Simulation summary

According to r2SCAN+rVV10, TlFeUSe$_{3}$ in No. 63 has an E$_{coh}$ of 4.50 eV per atom, an electronic DOS g(E$_{F}$) of 0.47 per eV per atom, a Sommerfeld parameter γ from the bare DOS at E$_{F}$ of 6.66 mJ/(mol K²), a ρ of 7.77 g/cc and an E$_{form}$ (SOC) of -0.909 eV per atom.
According to r2SCAN+rVV10, Cs3TaS4 in Pnma has a constant-volume heat capacity (Cv, 50 K) of 100.0 J/(mol K), a constant-volume heat capacity (Cv, 100 K) of 143.2 J/(mol K), a constant-volume heat capacity (Cv, 200 K) of 174.4 J/(mol K), a constant-volume heat capacity (Cv, 298 K) of 186.4 J/(mol K), a constant-volume heat capacity (Cv, 600 K) of 196.0 J/(mol K) and a constant-volume heat capacity (Cv, 1000 K) of 198.4 J/(mol K).
At the DFT (r2SCAN) level, V2Ni2Rh in C2/m shows an energy above the convex hull of 86 meV/atom, an E$_{coh}$ of 5.05 eV per atom, an electronic DOS g(E$_{F}$) of 0.77 per eV per atom, a Sommerfeld parameter γ from the bare DOS at E$_{F}$ of 9.05 mJ/(mol K²) and a ρ of 8.76 g/cc.
According to PET-MAD, harmonic, at constant volume, on a structure that the potential relaxed and DFT didn't, GeSb$_{2}$Se$_{5}$ in No. 11 has a constant-volume heat capacity C$_{V}$ at 298 K (MLIP, harmonic approximation) of 192.0 J/(mol K).
According to DFT (r2SCAN), NbCr2Pt8 in Immm has an energy above the convex hull of 84 meV/atom, an E$_{coh}$ of 5.77 eV per atom, an electronic DOS g(E$_{F}$) of 0.43 per eV per atom, a Sommerfeld parameter γ from the bare DOS at E$_{F}$ of 11.1 mJ/(mol K²), a ρ of 16.74 g/cc and an E$_{form}$ (SOC) of -0.395 eV per atom.
At the DFT (r2SCAN) level, NbFeRh6 in P4/mmm shows an energy above the convex hull of 14 meV/atom, an E$_{coh}$ of 5.80 eV per atom, an electronic DOS g(E$_{F}$) of 0.63 per eV per atom, a Sommerfeld parameter γ from the bare DOS at E$_{F}$ of 11.92 mJ/(mol K²) and a ρ of 11.36 g/cc.
At the r2SCAN+rVV10 level, AgInSiSe$_{4}$ in No. 82 shows a constant-volume heat capacity (Cv, 50 K) of 68.6 J/(mol K), a constant-volume heat capacity (Cv, 100 K) of 114.8 J/(mol K), a constant-volume heat capacity (Cv, 200 K) of 150.5 J/(mol K), a constant-volume heat capacity (Cv, 298 K) of 162.4 J/(mol K), a constant-volume heat capacity (Cv, 600 K) of 171.5 J/(mol K) and a constant-volume heat capacity (Cv, 1000 K) of 173.6 J/(mol K).
According to r2SCAN+rVV10, amorphous silicon lanthanum boron phosphorus oxide (Si$_{0.5}$La$_{0.21}$B$_{0.19}$P$_{0.1}$O$_{1.85}$) (remark: a learned potential made the glass) has a S$_{vib}$ at room temperature of 2.00 k_B per atom and a zero-point energy of 99.0 meV/atom.
According to DFT (r2SCAN), YNbO$_{4}$ in No. 141 has a phonon entropy at 50 K of 9.0 J/(mol K), a phonon entropy at 100 K of 35.4 J/(mol K), a phonon entropy at 200 K of 89.4 J/(mol K), a phonon entropy at 298 K of 132.0 J/(mol K), a phonon entropy at 600 K of 221.4 J/(mol K) and a phonon entropy at 1000 K of 294.0 J/(mol K).
According to PBEsol+DMFT, ScNb$_{4}$Fe$_{5}$ in No. 123 (+1.2% axial strain in the [100] direction) has a Sommerfeld coefficient of 66.18 mJ/(mol K²).
According to DFT (r2SCAN), Cs$_{2}$TcF$_{6}$ in No. 164 has a constant-volume heat capacity (Cv, 50 K) of 75.6 J/(mol K), a constant-volume heat capacity (Cv, 100 K) of 125.1 J/(mol K), a constant-volume heat capacity (Cv, 200 K) of 173.7 J/(mol K), a constant-volume heat capacity (Cv, 298 K) of 195.3 J/(mol K), a constant-volume heat capacity (Cv, 600 K) of 216.0 J/(mol K) and a constant-volume heat capacity (Cv, 1000 K) of 221.4 J/(mol K).
At the DFT (r2SCAN) level, Pd$_{8}$Sn$_{2}$Se in No. 12 shows an energy above the convex hull of 62 meV/atom, an E$_{coh}$ of 4.18 eV per atom, an electronic DOS g(E$_{F}$) of 0.39 per eV per atom, a Sommerfeld parameter γ from the bare DOS at E$_{F}$ of 10.1 mJ/(mol K²), a ρ of 10.67 g/cc and an E$_{form}$ (SOC) of -0.373 eV per atom.
At the DFT (r2SCAN) level, HfTi$_{2}$Ni$_{3}$PdAs$_{4}$ in No. 6 shows an energy above the convex hull of 12 meV/atom, an E$_{coh}$ of 4.89 eV per atom, an electronic DOS g(E$_{F}$) of 0.16 per eV per atom, a Sommerfeld parameter γ from the bare DOS at E$_{F}$ of 4.1 mJ/(mol K²), a ρ of 8.32 g/cc and an E$_{form}$ (SOC) of -0.773 eV per atom.
At the DFT (r2SCAN) level, CaSc$_{3}$Cu$_{8}$ in No. 156 shows an energy above the convex hull of 44 meV/atom, an E$_{coh}$ of 3.95 eV per atom, an electronic DOS g(E$_{F}$) of 0.65 per eV per atom, a Sommerfeld parameter γ from the bare DOS at E$_{F}$ of 18.5 mJ/(mol K²) and a ρ of 6.20 g/cc.
At the r2SCAN+rVV10 level, ZrSe$_{2}$ in No. 186 shows a constant-volume heat capacity (Cv, 50 K) of 24.6 J/(mol K), a constant-volume heat capacity (Cv, 100 K) of 51.6 J/(mol K), a constant-volume heat capacity (Cv, 200 K) of 67.5 J/(mol K), a constant-volume heat capacity (Cv, 298 K) of 71.4 J/(mol K), a constant-volume heat capacity (Cv, 600 K) of 74.1 J/(mol K) and a constant-volume heat capacity (Cv, 1000 K) of 74.4 J/(mol K).
According to PBEsol+DMFT, LaY$_{2}$Co$_{4}$Ga$_{2}$ in No. 12 (+1.5% axial strain in the [001] direction) has a Sommerfeld coefficient of 38.682 mJ/(mol K²).
According to DFT (r2SCAN), HfSn$_{3}$O$_{8}$ in No. 47 has a minimum optical phonon frequency ω$_{min}$ at the Γ point (imaginary modes negative) of 64.24 cm⁻¹, a coefficient of linear expansion at room temperature averaged over the three principal axes of 2.859 10⁻⁶/K, an average Grüneisen parameter at room temperature of 0.715, an isobaric heat capacity at room temperature of 223.3 J/(mol K) and a 298.15 K entropy of 217.9 J/(mol K).
At the r2SCAN+U level, orthorhombic FeAlO$_{3}$ shows a phonon entropy at 50 K of 2.0 J/(mol K), a phonon entropy at 100 K of 11.5 J/(mol K), a phonon entropy at 200 K of 41.5 J/(mol K), a phonon entropy at 298 K of 71.5 J/(mol K), a phonon entropy at 600 K of 142.5 J/(mol K) and a phonon entropy at 1000 K of 202.5 J/(mol K).
According to DFT (r2SCAN), CaLa$_{3}$Ge$_{2}$ in No. 26 has an energy above the convex hull of 78 meV/atom, an E$_{coh}$ of 4.29 eV per atom, an electronic DOS g(E$_{F}$) of 0.46 per eV per atom, a Sommerfeld parameter γ from the bare DOS at E$_{F}$ of 6.48 mJ/(mol K²) and a ρ of 5.55 g/cc.
At the DFT (r2SCAN) level, Ba$_{2}$Cu$_{3}$CmO$_{6}$ in No. 123 shows an energy above the convex hull of 0.0 meV/atom, an E$_{coh}$ of 5.11 eV per atom, an electronic DOS g(E$_{F}$) of 0.14 per eV per atom, a Sommerfeld parameter γ from the bare DOS at E$_{F}$ of 0.41 ×10⁻⁴ k_B/K per atom, a ρ of 7.46 g/cc and a total magnetization of 0.00 μB per formula unit.
At the DFT (r2SCAN) level, Mg$_{14}$ZrBi in No. 38 shows an energy above the convex hull of 73 meV/atom, an E$_{coh}$ of 2.01 eV per atom, an electronic DOS g(E$_{F}$) of 0.43 per eV per atom, a Sommerfeld parameter γ from the bare DOS at E$_{F}$ of 16.2 mJ/(mol K²), a ρ of 2.92 g/cc and an E$_{form}$ (SOC) of -0.004 eV per atom.
According to DFT (r2SCAN), SrAuZn$_{11}$ in No. 12 has an energy above the convex hull of 86 meV/atom, an E$_{coh}$ of 1.82 eV per atom, an electronic DOS g(E$_{F}$) of 0.33 per eV per atom, a Sommerfeld parameter γ from the bare DOS at E$_{F}$ of 10.0 mJ/(mol K²), a ρ of 7.88 g/cc and an E$_{form}$ (SOC) of -0.177 eV per atom.
At the DFT (r2SCAN) level, HfTiNi$_{2}$ in No. 11 shows an energy above the convex hull of 1 meV/atom, an E$_{coh}$ of 5.54 eV per atom, an electronic DOS g(E$_{F}$) of 0.61 per eV per atom, a Sommerfeld parameter γ from the bare DOS at E$_{F}$ of 5.80 mJ/(mol K²), a ρ of 9.67 g/cc and an E$_{form}$ (SOC) of -0.454 eV per atom.
According to DFT (r2SCAN), Zr-Co amorphous alloy (35 at.% Co, balance Zr) (remark: a learned potential made the glass) has a S$_{vib}$ at room temperature of 4.46 k_B per atom and a zero-point energy of 26.7 meV/atom.